First-principles data

When AlB2-type scandium diboride (ScB2) is calculated with r2SCAN, the S_vib(50 K) is 0.3 J/(mol K), the S_vib(100 K) is 3.3 J/(mol K), the S_vib(200 K) is 17.1 J/(mol K), the S_vib(298 K) is 33.3 J/(mol K), the S_vib(600 K) is 74.1 J/(mol K) and the S_vib(1000 K) is 109.2 J/(mol K). We ran r2SCAN+rVV10 on Ba₂ScInS₅ in Cmc2₁ and found that its S_vib(50 K) is 36.0 J/(mol K), its S_vib(100 K) is 105.3 J/(mol K), its S_vib(200 K) is 220.5 J/(mol K), its S_vib(298 K) is 300.6 J/(mol K), its S_vib(600 K) is 450.9 J/(mol K) and its S_vib(1000 K) is 564.3 J/(mol K). When beta-HfB₂O₅ is calculated with r2SCAN, the S_vib(50 K) is 3.2 J/(mol K), the S_vib(100 K) is 16.0 J/(mol K), the S_vib(200 K) is 50.4 J/(mol K), the S_vib(298 K) is 86.4 J/(mol K), the S_vib(600 K) is 183.2 J/(mol K) and the S_vib(1000 K) is 273.6 J/(mol K). We ran r2SCAN on C15b PrMgNi₄ and found that its S_vib(50 K) is 15.0 J/(mol K), its S_vib(100 K) is 58.8 J/(mol K), its S_vib(200 K) is 138.0 J/(mol K), its S_vib(298 K) is 192.6 J/(mol K), its S_vib(600 K) is 294.0 J/(mol K) and its S_vib(1000 K) is 369.6 J/(mol K). We ran r2SCAN+U on Cr₂F₇ in Imma and found that its S_vib(50 K) is 17.1 J/(mol K), its S_vib(100 K) is 54.0 J/(mol K), its S_vib(200 K) is 130.5 J/(mol K), its S_vib(298 K) is 194.4 J/(mol K), its S_vib(600 K) is 331.2 J/(mol K) and its S_vib(1000 K) is 441.0 J/(mol K). We ran r2SCAN on LiGdO2 in Pnma and found that its S_vib(50 K) is 6.0 J/(mol K), its S_vib(100 K) is 20.4 J/(mol K), its S_vib(200 K) is 54.0 J/(mol K), its S_vib(298 K) is 82.8 J/(mol K), its S_vib(600 K) is 144.4 J/(mol K) and its S_vib(1000 K) is 193.2 J/(mol K). When K₄U₃MoO₁₂ in I4/mmm is calculated with r2SCAN+U, the S_vib(50 K) is 40 J/(mol K), the S_vib(100 K) is 154 J/(mol K), the S_vib(200 K) is 366 J/(mol K), the S_vib(298 K) is 526 J/(mol K), the S_vib(600 K) is 846 J/(mol K) and the S_vib(1000 K) is 1092 J/(mol K). When EuPtSi in P213 is calculated with r2SCAN, the S_vib(50 K) is 19.5 J/(mol K), the S_vib(100 K) is 48.3 J/(mol K), the S_vib(200 K) is 87.9 J/(mol K), the S_vib(298 K) is 114.6 J/(mol K), the S_vib(600 K) is 164.7 J/(mol K) and the S_vib(1000 K) is 202.5 J/(mol K). We ran r2SCAN on Ta6S in C2/c and found that its S_vib(50 K) is 25.9 J/(mol K), its S_vib(100 K) is 86.8 J/(mol K), its S_vib(200 K) is 182.0 J/(mol K), its S_vib(298 K) is 245.7 J/(mol K), its S_vib(600 K) is 364.0 J/(mol K) and its S_vib(1000 K) is 452.2 J/(mol K). When Rb₃MnH₅ in I4/mcm is calculated with r2SCAN, the S_vib(50 K) is 50.4 J/(mol K), the S_vib(100 K) is 109.8 J/(mol K), the S_vib(200 K) is 190.8 J/(mol K), the S_vib(298 K) is 250.2 J/(mol K), the S_vib(600 K) is 374.4 J/(mol K) and the S_vib(1000 K) is 478.8 J/(mol K). We ran r2SCAN+U on melilite-type Sr₂MnSi₂O₇ and found that its S_vib(50 K) is 20 J/(mol K), its S_vib(100 K) is 72 J/(mol K), its S_vib(200 K) is 167 J/(mol K), its S_vib(298 K) is 245 J/(mol K), its S_vib(600 K) is 415 J/(mol K) and its S_vib(1000 K) is 558 J/(mol K). We ran r2SCAN+U on Ba₂CrWO₆ in I4/mmm and found that its S_vib(50 K) is 22 J/(mol K), its S_vib(100 K) is 73 J/(mol K), its S_vib(200 K) is 168 J/(mol K), its S_vib(298 K) is 243 J/(mol K), its S_vib(600 K) is 398 J/(mol K) and its S_vib(1000 K) is 521 J/(mol K). When Ba6N3HCl2 in P-3m1 is calculated with r2SCAN+rVV10, the S_vib(50 K) is 71 J/(mol K), the S_vib(100 K) is 184 J/(mol K), the S_vib(200 K) is 343 J/(mol K), the S_vib(298 K) is 450 J/(mol K), the S_vib(600 K) is 649 J/(mol K) and the S_vib(1000 K) is 799 J/(mol K). When MoSi2-type Ti2Zn in I4/mmm is calculated with r2SCAN, the S_vib(50 K) is 6.9 J/(mol K), the S_vib(100 K) is 27.0 J/(mol K), the S_vib(200 K) is 64.8 J/(mol K), the S_vib(298 K) is 91.5 J/(mol K), the S_vib(600 K) is 141.9 J/(mol K) and the S_vib(1000 K) is 179.7 J/(mol K). When BaMg₂Hf₂O₇ in I4/mmm is calculated with r2SCAN, the S_vib(50 K) is 17 J/(mol K), the S_vib(100 K) is 65 J/(mol K), the S_vib(200 K) is 167 J/(mol K), the S_vib(298 K) is 253 J/(mol K), the S_vib(600 K) is 437 J/(mol K) and the S_vib(1000 K) is 584 J/(mol K). We ran r2SCAN+rVV10 on MnAs₂S₄ in C2/m and found that its S_vib(50 K) is 26.6 J/(mol K), its S_vib(100 K) is 76.3 J/(mol K), its S_vib(200 K) is 163.1 J/(mol K), its S_vib(298 K) is 224.7 J/(mol K), its S_vib(600 K) is 341.6 J/(mol K) and its S_vib(1000 K) is 429.8 J/(mol K). We ran r2SCAN+U on CaMn(BO₃)₂ in R3̄ and found that its S_vib(50 K) is 4 J/(mol K), its S_vib(100 K) is 23 J/(mol K), its S_vib(200 K) is 78 J/(mol K), its S_vib(298 K) is 132 J/(mol K), its S_vib(600 K) is 260 J/(mol K) and its S_vib(1000 K) is 374 J/(mol K). We ran r2SCAN+rVV10 on Hg₂GeSiAs₄ in I4̄ and found that its S_vib(50 K) is 61.6 J/(mol K), its S_vib(100 K) is 130.4 J/(mol K), its S_vib(200 K) is 235.2 J/(mol K), its S_vib(298 K) is 306.4 J/(mol K), its S_vib(600 K) is 440.8 J/(mol K) and its S_vib(1000 K) is 541.6 J/(mol K). When BaMnGe in P4/nmm is calculated with r2SCAN, the S_vib(50 K) is 17.1 J/(mol K), the S_vib(100 K) is 48.6 J/(mol K), the S_vib(200 K) is 93.3 J/(mol K), the S_vib(298 K) is 121.5 J/(mol K), the S_vib(600 K) is 173.1 J/(mol K) and the S_vib(1000 K) is 210.9 J/(mol K). We ran r2SCAN on Er₃Au₃Sb₄ in I4̄3d and found that its S_vib(50 K) is 80 J/(mol K), its S_vib(100 K) is 200 J/(mol K), its S_vib(200 K) is 356 J/(mol K), its S_vib(298 K) is 452 J/(mol K), its S_vib(600 K) is 624 J/(mol K) and its S_vib(1000 K) is 751 J/(mol K). When RbKZn₂Sb₂ in P3̄m1 is calculated with r2SCAN+rVV10, the S_vib(50 K) is 48.6 J/(mol K), the S_vib(100 K) is 117.0 J/(mol K), the S_vib(200 K) is 208.2 J/(mol K), the S_vib(298 K) is 265.8 J/(mol K), the S_vib(600 K) is 368.4 J/(mol K) and the S_vib(1000 K) is 444.6 J/(mol K). We ran r2SCAN on Ba2Zn2P2O in C2/m and found that its S_vib(50 K) is 28.7 J/(mol K), its S_vib(100 K) is 84.7 J/(mol K), its S_vib(200 K) is 175.0 J/(mol K), its S_vib(298 K) is 238.0 J/(mol K), its S_vib(600 K) is 354.9 J/(mol K) and its S_vib(1000 K) is 443.1 J/(mol K). Experiment gives Ga2S3 (Cc) a standard entropy of 33.4 cal/(mol K) (298 K). When α′-gallium(III) sulfide (Ga2S3) in Cc is calculated with r2SCAN, the S_vib(50 K) is 14.5 J/(mol K), the S_vib(100 K) is 45.0 J/(mol K), the S_vib(200 K) is 100.0 J/(mol K), the S_vib(298 K) is 142.0 J/(mol K), the S_vib(600 K) is 223.5 J/(mol K) and the S_vib(1000 K) is 286.0 J/(mol K). When Dy2O2S in P-3m1 is calculated with r2SCAN, the S_vib(50 K) is 9.0 J/(mol K), the S_vib(100 K) is 33.0 J/(mol K), the S_vib(200 K) is 82.0 J/(mol K), the S_vib(298 K) is 121.5 J/(mol K), the S_vib(600 K) is 200.5 J/(mol K) and the S_vib(1000 K) is 262.5 J/(mol K).